First-principles data

Rb3TlNp2Se6 (space group C2/m); r2SCAN+rVV10 shifted to the HSE06 gap; long-wavelength limit of the optical refractive index n∞ 2.48; electronic contribution to the dielectric constant 6.15; n(589 nm) 2.51; birefringence in the long-wavelength limit 0.416; double refraction for 589 nm light 0.244; direct absorption onset at α = 1 μm⁻¹ 1.45 eV
TiV3O6 (space group R3); HISS; magnetic moment 0.70 μB/atom
Al4SnS7 (space group Pmn2_1, #31), at 600 K; r2SCAN; lattice thermal conductivity along the a axis within a single 100 nm grain 1.0 W m-1 K-1; lattice thermal conductivity along the b axis within a single 100 nm grain 1.2 W m-1 K-1; c-axis κph within one 100 nm crystallite 1.6 W m-1 K-1
Fe5NiRh2 (space group I4/mmm, #139); r2SCAN; N_3d(EF) of Fe in states/(eV·Fe atom) 0.62; N_3d(EF) of Ni in states/(eV·Ni atom) 1.05; N_4d(EF) of Rh in states/(eV·Rh atom) 0.20
Cs2AgYCl6 (space group Fm-3m); r2SCAN+rVV10; energy above the convex hull 0.0 meV per atom; atomization energy per atom 3.93 eV atom⁻¹; density ρ 3.74 g/cm^3
V3W5 (space group Im-3m); rMS-RPBEl; electronic density of states near the Fermi level (within about 0.2 eV) 0.544 states/eV per atom
CsEuS2 (space group R-3m, #166); r2SCAN+rVV10; absorption cross section per unit volume of a small sphere in water from 400 to 700 nm 5.5 μm²/μm³; absorption cross section per unit volume of a small sphere in water from 700 to 1350 nm 5.2 μm²/μm³
Fe2V3O8 (space group Cmc2_1, #36); HSE06; largest sphere-integrated Fe moment magnitude 3.98 Bohr magnetons; largest sphere-integrated V moment magnitude 1.36 Bohr magnetons; largest sphere-integrated O moment magnitude 0.13 Bohr magnetons
V3Sb(PO4)4 (space group Pm, #6), antimony-121 Mössbauer spectra; r2SCAN; isomer shift (IS) at the Sb site relative to InSb -10.87 mm/s; eQV_zz(Sb) 4.57 mm/s; zz component of the Sb electric-field-gradient tensor in its principal axis system -10.4 ×10²¹ V/m²; quadrupole asymmetry parameter for antimony 0.53
K6Fe2O5 (space group Cm, #8); r2SCAN+U; elastic constant C11 58.6 GPa; elastic constant C12 25.0 GPa; elastic constant C13 30.1 GPa; elastic constant C22 56.5 GPa; elastic constant C23 21.5 GPa; elastic constant C33 48.1 GPa
glassy Zr–Al–O (18.2 at.% Zr, 18.2 at.% Al and 63.6 at.% O), chlorine substituting for oxygen (Cl_O), mean over sites; HSE06 (remark: this method failed its lab check; a learned potential made the glass; the carrier often lies away from the defect); (0/+1) thermodynamic transition level above the valence band edge 4.31 eV; (0/+1) thermodynamic transition level below the conduction band edge 0.96 eV; (−1/0) thermodynamic transition level above the valence band edge 4.42 eV; (−1/0) thermodynamic transition level below the conduction band edge 0.85 eV; (−1/+1) thermodynamic transition level above the valence band edge 4.37 eV; (−1/+1) thermodynamic transition level below the conduction band edge 0.90 eV
C13H13F3O2 (space group P-1, #2); HSE06; calculated band-gap energy 4.96 eV
KRa4F10 (space group I4/m, #87); r2SCAN; Curie transition temperature 38 K; mean-field estimate of the ordering temperature 59 K; Curie–Weiss temperature 59 K; bandwidth of the spin-wave dispersion 486 meV
Ba3Pd4Bi2Sb2 (space group P-3m1, #164); r2SCAN+rVV10; average Bader volume of Ba 28.4 Å^3; average Bader volume of Pd 26.2 Å^3; average Bader volume of Bi 32.8 Å^3; average Bader volume of Sb 34.1 Å^3
CrNb2O6 (space group C2/m, #12); r2SCAN+U; energy above the convex hull 60 meV per atom; density ρ 4.94 g/cm^3
Hf2Zr2C2SO (space group P2/m, #10); SevenNet-l3i5 (machine-learned potential); bulk modulus 193 GPa
ScMgSb (space group P4/nmm, #129); r2SCAN; enthalpy of formation -0.66 eV atom⁻¹
In3AsS6 (space group P4_12_12, #92); r2SCAN+rVV10; enthalpy of formation -0.60 eV atom⁻¹
K3AcPu2S6 (space group C2/m); r2SCAN+rVV10; electron effective mass m* 10.00 m_e
As2Se2S (space group C2/m, #12), cobalt substituting for arsenic (Co_As), site 4i at 0.29 0 0.87, in the growth that favours it most; r2SCAN+rVV10 with HSE06 band edges (remark: further charges may be stable); defect formation energy at the valence band maximum (q = -3) 2.76 eV; defect formation energy at the valence band maximum (q = -4) 3.70 eV
V2CoNiSi2 (space group P-6m2, #187), 1 + 1 superlattice; rSCAN; electronic density of states near the Fermi level (within about 0.4 eV) 0.930 states/eV per atom
C17H14N2O3 (space group P-1, #2); r2SCAN+rVV10; atomic volume 9.0 Å³/atom
ordered ZnTe0.75Se0.25 (space group P-43m, #215), hydrogen interstitial (H_i), in the growth that favours it most; r2SCAN+rVV10 with HSE06 band edges; defect formation energy at the valence band maximum (q = +1) 1.08 eV; defect formation energy at the valence band maximum (q = -1) 3.40 eV
Pd14PtZn (space group Amm2); r2SCAN; distance between nearest palladium atoms 2.73 Å; shortest Pd–Zn distance 2.73 Å; shortest Pd–Pt distance 2.74 Å
Gd3InO6 (space group R-3); r2SCAN; specific heat capacity at 300 K 0.306 J g⁻¹ K⁻¹
film of aluminum arsenide (111)B on gallium germanium telluride (0001), lattice match 2; r2SCAN+rVV10; work of separation per unit area 0.435 J/m2; shortest distance across the interface 2.72 Å; interfacial dipole energy 0.800 eV
CuBe2GaS4 (space group I-4, #82); HSE06; atomic volume 16.4 Å³/atom
Hf4InGe7 (space group I-4m2, #119); r2SCAN; Re(ε) at 633 nm 7.9; imaginary part of the dielectric constant at a wavelength of 633 nm 30
LiSr2Pt4Ge3 (space group P-4m2, #115); r2SCAN; atomic volume 19.4 Å³/atom
BiIn2TeO8 (space group Cmmm); r2SCAN; In 5p electron count per atom (filled states) 0.7; DOS-weighted average of E − EF over occupied In 5p states -4.53 eV; Te 5s electron count per atom (filled states) 0.7; DOS-weighted average of E − EF over occupied Te 5s states -10.76 eV; Te 5p electron count per atom (filled states) 1.2; DOS-weighted average of E − EF over occupied Te 5p states -6.62 eV
ErMnCo (space group Imma); r2SCAN (remark: 4f moments left out); largest site-resolved magnetic moment 3.27 Bohr magnetons; μ_0M_s 0.94 T; magnitude of the spin polarisation of the Fermi-level density of states 56 %; energy of the lowest non-ferromagnetic order relative to the ferromagnetic state 42 meV per magnetic atom
KHI2 (space group C2/m, #12); r2SCANh; calculated smallest direct gap 4.55 eV; calculated energy gap including spin-orbit interaction 4.23 eV; density ρ 2.98 g/cm^3; signed distance to the hull of all other phases (positive above) 42 meV per atom